DFT results

With r2SCAN meta-GGA, we obtain for Al4IrCo2 (R-3m) a per-atom electron population of the occupied Co(3d) states of 8.1, a Co 3d-band center vs. E_F (occupied states) of -1.47 eV, a per-atom electron population of the occupied Ir(5d) states of 8.2, an Ir 5d-band center vs. E_F (occupied states) of -3.53 eV, a per-atom electron population of the occupied Al(3p) states of 2.2 and an Al 3p-band center vs. E_F (occupied states) of -3.92 eV.
Calculations on Ni2B (Pnma) with r2SCAN meta-GGA yield a per-atom electron population of the occupied Ni(3d) states of 8.8, a Ni 3d-band center vs. E_F (occupied states) of -2.33 eV, a per-atom electron population of the occupied B(2p) states of 2.7 and a B 2p-band center vs. E_F (occupied states) of -4.67 eV.
Calculations on HgPF6I (P1) with r2SCAN+rVV10 yield a per-atom electron population of the occupied Hg(5d) states of 9.9, a mercury 5d band centre (filled states only, valence band top at zero) of -5.51 eV, a per-atom electron population of the occupied P(3p) states of 0.8, a phosphorus 3p band centre (filled states only, valence band top at zero) of -7.38 eV, a per-atom electron population of the occupied I(5p) states of 5.2 and an iodine 5p band centre (filled states only, valence band top at zero) of -1.00 eV.
Calculations on Mg3Si2 (P43212) with r2SCAN meta-GGA yield a per-atom electron population of the occupied Si(3p) states of 3.9 and a Si 3p-band center vs. E_F (occupied states) of -3.24 eV.
With r2SCAN+U, we obtain for RbMnCmWO6 (P2_1) a per-atom electron population of the occupied Rb(4p) states of 6.0, a rubidium 4p band centre (filled states only, valence band top at zero) of -10.46 eV, a per-atom electron population of the occupied Mn(3d) states of 5.2, a manganese 3d band centre (filled states only, valence band top at zero) of -2.81 eV, a Cm 6d orbital occupancy per atom of 1.2 and a mean energy of filled Cm 6d states referenced to the top of the valence band of -4.12 eV.
Calculations on PdGe3Te4 (Imm2) with r2SCAN+rVV10 yield a per-atom electron population of the occupied Pd(4d) states of 9.3, a Pd 4d-band center vs. E_F (occupied states) of -2.79 eV, a per-atom electron population of the occupied Ge(4s) states of 1.8, a Ge 4s-band center vs. E_F (occupied states) of -7.71 eV, a per-atom electron population of the occupied Ge(4p) states of 2.3 and a per-atom electron population of the occupied Te(5s) states of 1.8.
With r2SCAN meta-GGA, we obtain for Ru3V2Sc (P4/mmm) a per-atom electron population of the occupied Sc(3d) states of 1.9, a Sc 3d-band center vs. E_F (occupied states) of -2.61 eV, a per-atom electron population of the occupied V(3d) states of 3.7, a V 3d-band center vs. E_F (occupied states) of -2.89 eV, a per-atom electron population of the occupied Ru(4d) states of 7.4 and a Ru 4d-band center vs. E_F (occupied states) of -3.25 eV.
Calculations on Pt2Ga2Al (P-3m1) with r2SCAN meta-GGA yield a per-atom electron population of the occupied Al(3p) states of 2.0 and an Al 3p-band center vs. E_F (occupied states) of -4.75 eV.
With r2SCAN+rVV10, we obtain for Sr6TeSe3S2 (C2/m) a per-atom electron population of the occupied Te(5s) states of 1.8, a tellurium 5s band centre (filled states only, valence band top at zero) of -9.59 eV, a per-atom electron population of the occupied Te(5p) states of 5.5, a tellurium 5p band centre (filled states only, valence band top at zero) of -1.13 eV, a per-atom electron population of the occupied Se(4p) states of 5.5 and a selenium 4p band centre (filled states only, valence band top at zero) of -1.41 eV.
With r2SCAN meta-GGA, we obtain for RuLa3Ca (Pm-3m) a per-atom electron population of the occupied La(5d) states of 2.2, a La 5d-band center vs. E_F (occupied states) of -1.50 eV, a per-atom electron population of the occupied La(4f) states of 0.2, a La 4f-band center vs. E_F (occupied states) of -1.59 eV, a per-atom electron population of the occupied Ru(4d) states of 7.4 and a Ru 4d-band center vs. E_F (occupied states) of -2.41 eV.
With r2SCAN meta-GGA, we obtain for Ru2Er3Ge3 (Cmcm) a per-atom electron population of the occupied Er(5d) states of 2.0, an Er 5d-band center vs. E_F (occupied states) of -2.37 eV, a per-atom electron population of the occupied Ru(4d) states of 7.5, a Ru 4d-band center vs. E_F (occupied states) of -2.22 eV, a per-atom electron population of the occupied Ge(4s) states of 1.3 and a Ge 4s-band center vs. E_F (occupied states) of -9.02 eV.
Calculations on hemihedrite (Cr6ZnPb10Si2O32F2) with r2SCAN meta-GGA yield a per-atom electron population of the occupied Pb(6s) states of 1.8, a lead 6s band centre (filled states only, valence band top at zero) of -4.95 eV, a per-atom electron population of the occupied Pb(6p) states of 0.8, a lead 6p band centre (filled states only, valence band top at zero) of -3.05 eV, a per-atom electron population of the occupied Zn(3d) states of 9.9 and a zinc 3d band centre (filled states only, valence band top at zero) of -3.86 eV.
Calculations on Ag3MgSc2 (P-3m1) with r2SCAN meta-GGA yield a per-atom electron population of the occupied Sc(3d) states of 1.9, a Sc 3d-band center vs. E_F (occupied states) of -1.76 eV, a per-atom electron population of the occupied Ag(4d) states of 9.8 and an Ag 4d-band center vs. E_F (occupied states) of -5.34 eV.
Calculations on MgPbLi2O4 (I-4m2) with r2SCAN meta-GGA yield a per-atom electron population of the occupied Pb(6s) states of 0.9, a lead 6s band centre (filled states only, valence band top at zero) of -6.84 eV, a per-atom electron population of the occupied Pb(6p) states of 0.9, a lead 6p band centre (filled states only, valence band top at zero) of -3.34 eV, a per-atom electron population of the occupied O(2p) states of 5.2 and an oxygen 2p band centre (filled states only, valence band top at zero) of -1.71 eV.
With r2SCAN+U+rVV10, we obtain for Fe2BaRbCl8 (C2/m) a per-atom electron population of the occupied Cl(3p) states of 5.7 and a Cl 3p-band center vs. E_F (occupied states) of -3.04 eV.
Calculations on In2Au4ScLa (R-3m) with r2SCAN meta-GGA yield a per-atom electron population of the occupied Au(5d) states of 9.6, an Au 5d-band center vs. E_F (occupied states) of -4.89 eV, a per-atom electron population of the occupied In(5s) states of 1.3, an In 5s-band center vs. E_F (occupied states) of -5.84 eV, a per-atom electron population of the occupied In(5p) states of 2.4 and an In 5p-band center vs. E_F (occupied states) of -3.04 eV.